Crystal & Symmetry & Functional & Result \\
\hline
Zn2SiO4 & Pbam, orthorhombic & rigid-ion Morse (force field) & unit-cell volume (14 atoms) 128.4 Å³ \\
Fe3Co3Si2 & R3m, rhombohedral & r2SCAN & unit cell volume (hexagonal axes, Z = 3) 260.4 Å³ \\
Sc2ZnPb & P4/mmm, tetragonal & PET-OMat-S (machine-learned potential) & cell volume V 86.74 Å³; number of formula units Z 1; volume per atom 21.69 Å³ \\
Ga5N3As2 & R3m, rhombohedral & r2SCAN & conventional cell volume (hexagonal axes) 463.9 Å³; number of atoms in the cell 30 \\